- orthorhombic KCaAl<sub>2</sub>F<sub>9</sub> (potassium calcium aluminum fluoride) [C222<sub>1</sub>, No. 20]: DFT-HSE06 K<sub>HSE06</sub> 40 GPa, shear modulus calculated with the HSE06 hybrid functional 32 GPa, HSE06 Young's modulus 76 GPa